Li2FeCr(PO4)2 (P2_1/m) was studied in r2SCAN+U, where its AFM–PM transition temperature T_N equals 31 K, its mean-field critical temperature equals 53 K, its Weiss constant θ equals -53 K, its magnon band width equals 7.3 meV, its maximum magnon propagation speed equals 3.0 km/s and its slowest spin-wave velocity v_sw equals 1.3 km/s.